Compound; Space group; Theory; Result
orthorhombic calcium chloride; Pnnm; DFT (LDA); "unit-cell volume 153.5 Å³; number of atoms in the cell 6"
PbSiC2; Pmm2; rev-vdW-DF2; "unit-cell volume 63.13 Å³; number of atoms in the cell 4; volume per atom 15.78 Å³"
ZrIBr; R-3m; r²SCAN+rVV10; unit-cell volume (hexagonal axes, Z = 6) 500.0 Å³
Cu3Ge (copper germanide); I4/mmm; DFT-PBEsol; "unit-cell volume 97.79 Å³; number of formula units Z 2"